First-principles data

At the r2SCAN+rVV10 level, an Al₃Sc (111) coating on IrO₂ (110) (rutile structure) (remark: this method failed its lab check) shows a work of separation of 4.16 J/m², a W_adh (upper limit 2 × metal surface energy) of 3.00 J/m² and a wetting angle of 0 deg. According to r2SCAN, cubic Y₆Al₂CO [Fm3̄m] has a reflectivity for light of wavelength 450 nm of 56 %, a reflectivity for light of wavelength 550 nm of 51 %, a reflectivity for light of wavelength 633 nm of 55 % and a reflectivity for light of wavelength 650 nm of 54 %. According to HSE06, an O_N center in rhombohedral Sr₄N₂BrI [R3̄m] (1 in every 8 substituted) (remark: doubtful: it includes the strain energy of another functional's geometry) has a substitution energy E_sub of -2.60 eV. At the r2SCAN+SOC level, electrons in cubic GeF₃ [Fm3̄m] shows a S at carrier concentration 1e+18 cm⁻³ and T = 300 K of -530 μV K⁻¹, a S at carrier concentration 1e+19 cm⁻³ and T = 300 K of -334 μV K⁻¹, a S at carrier concentration 1e+20 cm⁻³ and T = 300 K of -152 μV K⁻¹ and a S at carrier concentration 1e+21 cm⁻³ and T = 300 K of -41 μV K⁻¹. At the r2SCAN level, monoclinic CuZr₂ [C2/m] (at a pressure of 2.5 GPa) (remark: without LO-TO splitting) shows a highest Γ-point phonon frequency of 247 cm-1. According to r2SCAN, Na3MoO4(IO3) [P-1] has a calculated band gap of 4.28 eV. According to PBEsol+DMFT, a sheet of rhombohedral nickel selenide [R3̄m] (3L) has a calculated band gap of 0.00 eV. At the r2SCAN+U+rVV10 on a learned potential's paths level, Niᵢ migration in CdCl2-type nickel chloride [R3̄m] (ion charge: 2, path: the easiest) shows a migration barrier of 1.39 eV. According to r2SCAN, trigonal Ag₃AlGa₂S₆ [P31c] (uniaxial strain ∥ [112̄0]: +2.4%, transverse dimensions constant) (remark: doubtful: the result may have an error that comes from the set-up or the analysis) has a CBM effective mass of 0.41 mₑ. At the HSE06 level, I on Te's site in AuAlTe2 [P42/m] shows an E(-1/+1) - E_VBM of 1.51 eV and an E_CBM - E(-1/+1) of 0.91 eV. At the r2SCAN+rVV10 level, trigonal Mg₂Ga₂Se₂S₃ [P3̄m1] shows an elastic stiffness constant C11 of 112 GPa, an elastic stiffness constant C12 of 37.8 GPa, an elastic stiffness constant C13 of 14.4 GPa, an elastic stiffness constant C33 of 57.1 GPa, an elastic stiffness constant C44 of 14.5 GPa and an elastic stiffness constant C14 of 1.8 GPa. According to HSE06+D3(BJ), monoclinic AsFCl₂ [Cm] has a CBM effective mass of 0.94 mₑ.